Simulation summary

Li2SrSnS4 (I-42m, #121) by DFT-r2SCAN => vibrational entropy (50 K) 24.0 J/(mol K), vibrational entropy (100 K) 75.2 J/(mol K), vibrational entropy (200 K) 168.0 J/(mol K), vibrational entropy (298 K) 235.2 J/(mol K), vibrational entropy (600 K) 367.2 J/(mol K), vibrational entropy (1000 K) 467.2 J/(mol K)
amorphous Co63B22Zr15 by DFT-r2SCAN (remark: a learned potential made the glass) => vibrational entropy at 300 K 3.09 k_B per atom, zero-point energy 48.6 meV/atom